Computed values

[DFT-r2SCAN] Pd5Au5Al2 [C2/m]: reflectivity for light of wavelength 450 nm = 51 %, reflectivity for light of wavelength 550 nm = 58 %, reflectivity for light of wavelength 633 nm = 62 %, reflectivity for light of wavelength 650 nm = 63 %
[DFT-r2SCAN] Ti-V-Ir compound Ti₂V₂Ir [I4/mmm]: reflectivity for light of wavelength 450 nm = 52 %, reflectivity for light of wavelength 550 nm = 56 %, reflectivity for light of wavelength 633 nm = 58 %, reflectivity for light of wavelength 650 nm = 58 %
[DFT-r2SCAN] Y-Ti-Rh-Al compound YTi₂Rh₄Al [R3̄m]: reflectivity for light of wavelength 450 nm = 44 %, reflectivity for light of wavelength 550 nm = 51 %, reflectivity for light of wavelength 633 nm = 52 %, reflectivity for light of wavelength 650 nm = 54 %
[DFT-r2SCAN] yttrium zinc telluride (Y₂Zn₂Te) [R3̄m]: reflectivity for light of wavelength 450 nm = 32 %, reflectivity for light of wavelength 550 nm = 28 %, reflectivity for light of wavelength 633 nm = 35 %, reflectivity for light of wavelength 650 nm = 38 %
[DFT-r2SCAN] tantalum vanadium gallium carbide (TaV₃Ga₂C₂) [P3m1]: reflectivity for light of wavelength 450 nm = 51 %, reflectivity for light of wavelength 550 nm = 48 %, reflectivity for light of wavelength 633 nm = 49 %, reflectivity for light of wavelength 650 nm = 49 %
[DFT-r2SCAN] Sc-Pd-Al compound Sc₂PdAl₃ [P6₃/mmc]: reflectivity for light of wavelength 450 nm = 45 %, reflectivity for light of wavelength 550 nm = 54 %, reflectivity for light of wavelength 633 nm = 55 %, reflectivity for light of wavelength 650 nm = 56 %
[DFT-r2SCAN] Sc-Hf-Ir-Zn compound ScHfIrZn [F4̄3m]: reflectivity for light of wavelength 450 nm = 36 %, reflectivity for light of wavelength 550 nm = 35 %, reflectivity for light of wavelength 633 nm = 46 %, reflectivity for light of wavelength 650 nm = 47 %
[DFT-r2SCAN] Ca-Pd-Au compound Ca₂Pd₅Au₄ [Fmmm]: reflectivity for light of wavelength 450 nm = 52 %, reflectivity for light of wavelength 550 nm = 55 %, reflectivity for light of wavelength 633 nm = 55 %, reflectivity for light of wavelength 650 nm = 56 %
[DFT-r2SCAN] CaCuSi [P63/mmc]: reflectivity for light of wavelength 450 nm = 64 %, reflectivity for light of wavelength 550 nm = 66 %, reflectivity for light of wavelength 633 nm = 61 %, reflectivity for light of wavelength 650 nm = 59 %
[r2SCAN+rVV10] platinum iridium telluride (Pt₂IrTe₆) [P3̄1m]: reflectivity for light of wavelength 450 nm = 55 %, reflectivity for light of wavelength 550 nm = 56 %, reflectivity for light of wavelength 633 nm = 54 %, reflectivity for light of wavelength 650 nm = 54 %
[DFT-r2SCAN] TiCo4Ga [F-43m]: reflectivity for light of wavelength 450 nm = 58 %, reflectivity for light of wavelength 550 nm = 59 %, reflectivity for light of wavelength 633 nm = 62 %, reflectivity for light of wavelength 650 nm = 62 %
[DFT-r2SCAN] Sc₆As₂P₃S [C2/m]: reflectivity for light of wavelength 450 nm = 38 %, reflectivity for light of wavelength 550 nm = 39 %, reflectivity for light of wavelength 633 nm = 38 %, reflectivity for light of wavelength 650 nm = 38 %
[r2SCAN+U] nickel iridium oxide (NiIrO₄) [Cmmm]: reflectivity for light of wavelength 450 nm = 32 %, reflectivity for light of wavelength 550 nm = 45 %, reflectivity for light of wavelength 633 nm = 40 %, reflectivity for light of wavelength 650 nm = 40 %
[DFT-r2SCAN] barium magnesium indium germanide (Ba₂Mg₄InGe₃) [P4̄m2]: reflectivity for light of wavelength 450 nm = 50 %, reflectivity for light of wavelength 550 nm = 43 %, reflectivity for light of wavelength 633 nm = 38 %, reflectivity for light of wavelength 650 nm = 38 %
[DFT-r2SCAN] Ru-Cu-Zn compound RuCu₂Zn₅ [I4/mmm]: reflectivity for light of wavelength 450 nm = 53 %, reflectivity for light of wavelength 550 nm = 47 %, reflectivity for light of wavelength 633 nm = 52 %, reflectivity for light of wavelength 650 nm = 53 %
[DFT-r2SCAN] Y-Mg-Pt compound YMg₄Pt₂ [P4₂/mnm]: reflectivity for light of wavelength 450 nm = 60 %, reflectivity for light of wavelength 550 nm = 66 %, reflectivity for light of wavelength 633 nm = 62 %, reflectivity for light of wavelength 650 nm = 63 %
[DFT-r2SCAN] Sc-Mo-Fe compound Sc₂MoFe₃ [P6₃/mmc]: reflectivity for light of wavelength 450 nm = 52 %, reflectivity for light of wavelength 550 nm = 54 %, reflectivity for light of wavelength 633 nm = 56 %, reflectivity for light of wavelength 650 nm = 57 %
[DFT-r2SCAN] strontium palladium copper silicide (Sr₂PdCu₆Si) [R3̄m]: reflectivity for light of wavelength 450 nm = 54 %, reflectivity for light of wavelength 550 nm = 58 %, reflectivity for light of wavelength 633 nm = 63 %, reflectivity for light of wavelength 650 nm = 64 %
[DFT-r2SCAN] Pd-Cu-Ga compound Pd₅Cu₄Ga [P4/mmm]: reflectivity for light of wavelength 450 nm = 55 %, reflectivity for light of wavelength 550 nm = 61 %, reflectivity for light of wavelength 633 nm = 65 %, reflectivity for light of wavelength 650 nm = 66 %
[DFT-r2SCAN] thulium platinum silicide (TmPt₂Si₂) [I4/mmm]: reflectivity for light of wavelength 450 nm = 44 %, reflectivity for light of wavelength 550 nm = 50 %, reflectivity for light of wavelength 633 nm = 53 %, reflectivity for light of wavelength 650 nm = 56 %
[r2SCAN+rVV10] AgIrTe4 [P2/m]: reflectivity for light of wavelength 450 nm = 47 %, reflectivity for light of wavelength 550 nm = 50 %, reflectivity for light of wavelength 633 nm = 53 %, reflectivity for light of wavelength 650 nm = 54 %
[DFT-r2SCAN] Mg-Ag-Au-In compound Mg₂AgAu₄In [R3̄m]: reflectivity for light of wavelength 450 nm = 82 %, reflectivity for light of wavelength 550 nm = 83 %, reflectivity for light of wavelength 633 nm = 78 %, reflectivity for light of wavelength 650 nm = 77 %
[DFT-r2SCAN] Sr3Mg7Zn4 [C2/m]: reflectivity for light of wavelength 450 nm = 65 %, reflectivity for light of wavelength 550 nm = 71 %, reflectivity for light of wavelength 633 nm = 75 %, reflectivity for light of wavelength 650 nm = 76 %
[DFT-r2SCAN] Y-Ga-Sn compound Y₄GaSn₃ [Pmm2]: reflectivity for light of wavelength 450 nm = 45 %, reflectivity for light of wavelength 550 nm = 44 %, reflectivity for light of wavelength 633 nm = 41 %, reflectivity for light of wavelength 650 nm = 41 %
[DFT-r2SCAN] Mg-Pd-Bi compound MgPd₉Bi₂ [P4/mmm]: reflectivity for light of wavelength 450 nm = 65 %, reflectivity for light of wavelength 550 nm = 66 %, reflectivity for light of wavelength 633 nm = 64 %, reflectivity for light of wavelength 650 nm = 64 %
[DFT-r2SCAN] La4Pd12Cu [Im-3m]: reflectivity for light of wavelength 450 nm = 49 %, reflectivity for light of wavelength 550 nm = 49 %, reflectivity for light of wavelength 633 nm = 45 %, reflectivity for light of wavelength 650 nm = 45 %
[DFT-r2SCAN] La5InGa4 [P4/mmm]: reflectivity for light of wavelength 450 nm = 62 %, reflectivity for light of wavelength 550 nm = 63 %, reflectivity for light of wavelength 633 nm = 58 %, reflectivity for light of wavelength 650 nm = 59 %
[DFT-r2SCAN] Sr-Ir-Cu-Ga compound Sr₂IrCuGa₄ [Amm2]: reflectivity for light of wavelength 450 nm = 41 %, reflectivity for light of wavelength 550 nm = 52 %, reflectivity for light of wavelength 633 nm = 62 %, reflectivity for light of wavelength 650 nm = 63 %
[DFT-r2SCAN] La-Rh-Ir-Ga compound LaRhIr₂Ga₄ [R3̄m]: reflectivity for light of wavelength 450 nm = 48 %, reflectivity for light of wavelength 550 nm = 49 %, reflectivity for light of wavelength 633 nm = 50 %, reflectivity for light of wavelength 650 nm = 50 %
[DFT-r2SCAN] palladium copper antimonide (Pd₈Cu₂Sb) [C2/m]: reflectivity for light of wavelength 450 nm = 57 %, reflectivity for light of wavelength 550 nm = 61 %, reflectivity for light of wavelength 633 nm = 63 %, reflectivity for light of wavelength 650 nm = 64 %
[DFT-r2SCAN] V₆GeP [Pm3̄]: reflectivity for light of wavelength 450 nm = 59 %, reflectivity for light of wavelength 550 nm = 61 %, reflectivity for light of wavelength 633 nm = 60 %, reflectivity for light of wavelength 650 nm = 60 %
[DFT-r2SCAN] YbPtGa [Pnma]: reflectivity for light of wavelength 450 nm = 49 %, reflectivity for light of wavelength 550 nm = 48 %, reflectivity for light of wavelength 633 nm = 56 %, reflectivity for light of wavelength 650 nm = 59 %